Simulation summary

Within r2SCAN meta-GGA, Ti4W2C3As3 [C2/c, No. 15] is found to have a states at the Fermi level per eV per atom of its element (Ti 3d) of 0.52, a states at the Fermi level per eV per atom of its element (W 5d) of 0.46, a states at the Fermi level per eV per atom of its element (C 2p) of 0.053, a states at the Fermi level per eV per atom of its element (As 4s) of 0.009 and a states at the Fermi level per eV per atom of its element (As 4p) of 0.086.
Pt2SSe [P-4m2, No. 115] was studied in r2SCAN meta-GGA, where its volume equals 20 Å³ per atom.